Simulation summary

| crystal | space group | system | theory | remark | result | experimental value |
|---|---|---|---|---|---|---|
| Cs2I2KNaO | Immm | - | HLE16 | - | mean electronic relative permittivity 2.470; long-wavelength refractive index (mean over directions) 1.572 | - |
| CsK2Rb2F5 | C2/m | - | r2SCAN+D3(BJ) | - | mean electronic relative permittivity 2.066; long-wavelength refractive index (mean over directions) 1.438 | - |
| K2Rh2S3Se | Cm | - | GGA-PBEsol | doubtful | mean electronic relative permittivity 10.39; long-wavelength refractive index (mean over directions) 3.223 | - |
| Cd5PbSe6 | C2/m | - | r²SCAN | doubtful | mean electronic relative permittivity 11.69; long-wavelength refractive index (mean over directions) 3.418 | - |
| trigonal dilithium hexafluorozirconate | - | - | AM05 | - | mean electronic relative permittivity 2.352; long-wavelength refractive index (mean over directions) 1.534; birefringence (extraordinary less ordinary index) 0.010 | - |
| AgScSeTe | R-3m | at 1 GPa | GGA-PBEsol | doubtful | mean electronic relative permittivity 13.95; long-wavelength refractive index (mean over directions) 3.735 | - |
| Cd4SSe2Te | I-4 | - | GAM | doubtful | mean electronic relative permittivity 6.979; long-wavelength refractive index (mean over directions) 2.642 | - |
| AsI5Rb2 | I4mm | - | r²SCAN | - | mean electronic relative permittivity 3.976; long-wavelength refractive index (mean over directions) 1.994; birefringence (extraordinary less ordinary index) -0.264 | - |
| Mg2SSeTeZn | C2 | - | GGA-PBEsol | - | mean electronic relative permittivity 5.751; long-wavelength refractive index (mean over directions) 2.398 | - |
| monoclinic digallium trisulfide | Cc | - | r²SCAN | - | mean electronic relative permittivity 5.460; long-wavelength refractive index (mean over directions) 2.337 | Ga2S3 (γ, F-43m): electronic permittivity = 5.8 (298 K, infrared reflectivity) |
| BaSrAuO2I | C2/m | - | r2SCAN+D4 | - | mean electronic relative permittivity 3.865; long-wavelength refractive index (mean over directions) 1.966 | - |
| Br4Cl2Rb2Zr | C2/m | -2% axial strain in the [010] direction | GGA-PBEsol | - | mean electronic relative permittivity 3.542; long-wavelength refractive index (mean over directions) 1.882 | - |